1. K4CaCe3S8 (R-3m, no. 166): r2SCAN+rVV10 density of electronic states at ε_F 0.88 per eV per atom
2. ZrFeIr4Zn2 (P4/mmm, no. 123): r²SCAN ⟨V_Bader⟩(Zr) 11.2 Å³, ⟨V_Bader⟩(Fe) 9.5 Å³, ⟨V_Bader⟩(Ir) 18.8 Å³, ⟨V_Bader⟩(Zn) 10.2 Å³
3. Cd5ZnSSe5 (P3m1, no. 156), -2% biaxial strain parallel to (0001): r²SCAN computed lowest direct bandgap 0.979 eV
4. RbZn4As3 (P4/mmm): r²SCAN mean force-constant self-term for Rb 21 N/m, mean force-constant self-term for Zn 70 N/m, mean force-constant self-term for As 107 N/m